Formula & Symmetry & System & Functional & Remark & Result \\
\hline
Ti$_3$Mo & Cmcm & - & PBEsol & doubtful: the average over energy may be far from the value at the Fermi level itself, and can even change the other way & D(E) averaged from about 0.2 eV below to about 0.2 eV above E$_F$ 1.416 states/eV per atom \\
Tl$_2$CeP$_2$S$_7$ & P2$_1$/c & - & LDA & - & magnetic moment 0.08 μ_B/atom \\
La$_4$Y$_3$MgTe$_8$ & R-3m & - & r2SCAN+rVV10 & - & reflectance dip wavelength 500 nm; R at the reflectance dip 11 % \\
CdGeAs2 & C2 & - & PBEsol & - & D(E) averaged from about 0.4 eV below to about 0.4 eV above E$_F$ 0.228 states/eV per atom; maximum zone-centre phonon frequency ω$_{max}$ of the modelled cell 265.5 cm⁻¹ \\
Ba$_2$Hg$_3$Pd$_7$O$_{14}$ & C2/m & - & r2SCAN & - & elastic shear modulus 36.1 GPa; Young's modulus of elasticity 97.0 GPa; ν 0.34; density 8.40 g/cm³; modulus of hydrostatic compression 93.9 GPa; universal anisotropy 0.99 \\
Ba$_2$CePaSb$_4$ & P2/m & - & HSE06 & - & calculated band gap 0.34 eV \\
Pd3Pt2 & I4/mmm & - & r2SCAN + spin-orbit coupling & - & MAE density 1.74 MJ/m³; magnetocrystalline anisotropy energy 0.16 meV per magnetic atom; magnetic hardness parameter κ 6.67; BH_max limit 10 kJ/m³; magnetization due to electron spin 0.22 T \\
FeNiCu & Imm2 & - & r2SCAN & - & local magnetic moment on Fe 3.04 μB; local magnetic moment on Ni 0.68 μB; local magnetic moment on Cu 0.07 μB \\
ordered Cd$_{0.5}$Zn$_{0.5}$O & Pna2$_1$ & - & r2SCAN & - & avg. Bader charge (Cd) 1.21 e; avg. Bader charge (Zn) 1.28 e; avg. Bader charge (O) -1.25 e \\
BaAgF6 & P-1 & - & r2SCAN shifted to the HSE06 gap & - & zero-frequency electronic refractive index 1.92; optical dielectric constant 3.70; refractive index at 589 nm 2.12; birefringence in the long-wavelength limit 0.168; birefringence Δn at 589 nm 0.340; direct-transition absorption onset at α = 1 × 10⁴ cm⁻¹ 2.26 eV \\
zinc-blende CdTe & - & Ga atom occupying a Cd lattice site paired with an In atom occupying a Cd lattice site (Ga$_{Cd}$–In$_{Cd}$) & HSE06 & - & magnetic moment (q = +2) 0 μB; magnetic moment (q = 0) 0 μB \\
CuZn$_6$Ga & P4/mmm & - & r2SCAN & - & copper 3d occupation number per atom 9.8; E$_F$-referenced center of mass of the occupied Cu 3d partial DOS -3.50 eV; zinc 3d occupation number per atom 10; E$_F$-referenced center of mass of the occupied Zn 3d partial DOS -7.96 eV; gallium 4s occupation number per atom 1.7; E$_F$-referenced center of mass of the occupied Ga 4s partial DOS -6.63 eV \\